Computed values

Task: estimate the r²SCAN+rVV10 result for Ga2InBa2Sb4 [C2/m, No. 12].
Answer: bulk modulus B 38 GPa

Q: What does r²SCAN give for Zn4TeSe3 [P-43m]?
A: The orientationally averaged static dielectric constant ε(0) is 9.8, the mean energy ⟨ħω⟩ of the polar phonon modes is 29 meV and the mean phonon frequency is 18 meV.

Task: estimate the r²SCAN+rVV10 result for a (510)-oriented ordered InAs0.2P0.8 surface [Cmc21, No. 36].
Answer: valence band maximum below the vacuum level 5.32 eV

Q: What does r²SCAN+U give for MoLiP2O7 [P21, No. 4]?
A: The avg. Bader charge (Li) is 0.92 e, the avg. Bader charge (Mo) is 2.12 e, the avg. Bader charge (P) is 3.89 e and the avg. Bader charge (O) is -1.55 e.

Task: estimate the r²SCAN+rVV10 result for Nb6AcKCl18 [R3, No. 146].
Answer: E_f -1.87 eV/atom

Task: estimate the r²SCAN + spin-orbit coupling result for holes in Mg2ZnTe3 [Cc].
Answer: absolute Seebeck coefficient S(T = 600 K) at doping level N = 1e+18 cm⁻³ 614 μV/K, absolute Seebeck coefficient S(T = 600 K) at doping level N = 1e+19 cm⁻³ 417 μV/K, absolute Seebeck coefficient S(T = 600 K) at doping level N = 1e+20 cm⁻³ 226 μV/K and absolute Seebeck coefficient S(T = 600 K) at doping level N = 1e+21 cm⁻³ 79 μV/K

Q: What does r²SCAN+rVV10 give for a-Si0.457N0.543:H (30 at.% H, 2.261 g/cm3) (remark: a learned potential made the glass)?
A: The Cahill-Pohl lower limit to the thermal conductivity at 300 K is 1.4 W/(m K), the Cahill-Pohl lower limit to the thermal conductivity at high T is 1.9 W/(m K), the longitudinal speed of sound is 7.60 km s⁻¹ and the transverse elastic wave velocity is 4.46 km s⁻¹.

Task: estimate the HSE06 + spin-orbit coupling result for electrons in the conduction band of Sr2Sc2B4O11 [P-1, No. 2] (remark: The electrons are so heavy that they may hop rather than move in bands, which the calculation assumes).
Answer: absolute Seebeck coefficient S(T = 900 K) at doping level N = 1e+18 cm⁻³ -844 μV/K, absolute Seebeck coefficient S(T = 900 K) at doping level N = 1e+19 cm⁻³ -645 μV/K, absolute Seebeck coefficient S(T = 900 K) at doping level N = 1e+20 cm⁻³ -447 μV/K and absolute Seebeck coefficient S(T = 900 K) at doping level N = 1e+21 cm⁻³ -251 μV/K

Task: estimate the r²SCAN result for MgSi3 [R-3m, No. 166].
Answer: average volume per atom 19.4 Å³/atom

Q: What does HISS give for Hf3MgO4 [Pm-3m, No. 221] (constrained to the MgHf3N4 lattice)?
A: The minimum optical phonon frequency ω_min at the Γ point (imaginary modes negative) is -459.6 cm⁻¹.

Task: estimate the r²SCAN+rVV10 result for orthorhombic Mg2SiO4(100) grown on orthorhombic MgSiN2(120).
Answer: ideal work of separation 2.29 J/m², shortest nearest-neighbor distance across the interface 1.77 angstrom and interface dipole -1.42 eV

Task: estimate the r²SCAN result for Hf2RuPdSb2 [I-42d].
Answer: one-dimensional rms displacement of Hf atoms at 0 K 0.029 angstrom, one-dimensional rms displacement of Ru atoms at 0 K 0.032 angstrom, one-dimensional rms displacement of Pd atoms at 0 K 0.034 angstrom and one-dimensional rms displacement of Sb atoms at 0 K 0.032 angstrom